Simulation summary

GGA-PBE predicts that Ba₂HfPbO₆ (P4/mmm) has a cell volume V (10 atoms) of 155.7 Å³ and a volume per atom of 15.57 Å³. MACE-MPA-0 (machine-learned potential) predicts that B₄Sb₃P (P-43m) has a cell volume V of 133.4 Å³ and a number of formula units Z of 1. PET-OMat-S (machine-learned potential) predicts that monoclinic BaBiO3 (C2/m) has a cell volume V (20 atoms) of 344.9 Å³. r²SCAN predicts that MgVBe₂ (P2/m) has a cell volume V (16 atoms) of 209.4 Å³ and a volume per atom of 13.09 Å³. MACE-MPA-0 (machine-learned potential) predicts that Sr₂ZrNbO₆ (P4/mmm) has a cell volume V (Z = 1) of 141.7 Å³. HSE predicts that NiAu₂Zn (Fm-3m) has a cell volume V of 236.1 Å³, a number of atoms in the cell of 16 and a volume per atom of 14.75 Å³. GGA-PBEsol gives TaCo2Al (P4/mmm) a cell volume V (Z = 1) of 49.86 Å³. MACE-MPA-0 (machine-learned potential) gives ordered Al₁.₅In₀.₅S₃ (Cm) a cell volume V of 524.6 Å³, a number of atoms in the cell of 20 and a volume per atom of 26.23 Å³. r²SCAN predicts that CaIrPN (P4/nmm) has a cell volume V of 121.0 Å³ and a number of atoms in the cell of 8. HSE06+D3(BJ) predicts that HgTlF₆ (P-1) has a cell volume V of 128.1 Å³ and a number of atoms in the cell of 8. r²SCAN predicts that Ba₂TiTaO₆ (Fm-3m) has a cell volume V of 532.4 Å³ and a number of atoms in the cell of 40. r²SCAN predicts that Ba₂IrSiC₆ (P-6m2) has a cell volume V (Z = 1) of 161.1 Å³. TPSS predicts that ordered AlAs₀.₅Sb₀.₅ (P-4m2) has a cell volume V (4 atoms) of 105.8 Å³. r²SCAN gives VGe₂ (P6₂22) a cell volume V of 129.7 Å³ and a number of formula units Z of 3. SevenNet-l3i5 (machine-learned potential) predicts that Co4In3Sn4Pb (Amm2) has a cell volume V (Z = 2) of 457.6 Å³. r²SCAN gives CaLa₂AgAl₃Ge₂ (Amm2) a cell volume V (Z = 2) of 409.0 Å³. r²SCAN+rVV10 predicts that La₄Si₃GeO₁₄ (Pm) has a cell volume V (22 atoms) of 327.4 Å³. r²SCAN+rVV10 predicts that Ce₂O₂S (P-3m1) has a cell volume V of 94.00 Å³ and a number of atoms in the cell of 5. vdW-DF2 predicts that Pb₅Ge₃O₁₁ (P3) has a cell volume V (Z = 3) of 1079 Å³. GGA-PBEsol gives MgZn2S3 (R3m) a cell volume V (hexagonal axes, Z = 3) of 364.3 Å³. SevenNet-l3i5 (machine-learned potential) predicts that WNi₆Cu₅ (Cmmm) has a cell volume V of 279.9 Å³ and a number of atoms in the cell of 24. r²SCAN predicts that 3R-CaSi₂ (R-3m) has a cell volume V (hexagonal axes) of 202.5 Å³ and a number of atoms in the cell of 9. MS2 predicts that LaPd₂Ga (R-3m) has a cell volume V (hexagonal axes, 12 atoms) of 243.6 Å³ and a volume per atom of 20.30 Å³. r²SCAN+U predicts that NaMgCrCl6 (P-31c) has a cell volume V of 415.1 Å³ and a number of atoms in the cell of 18.